First-principles data

formula  symmetry  case  theory  result
TbZnSn (0001)  P6_3/mmc, hexagonal  terminated by half a plane of Tb over Sn  DFT-r2SCAN  workfunction 2.20 eV
NbC on In2AsP(001)  -  -  DFT-r2SCAN  interfacial energy 0.74 J m-2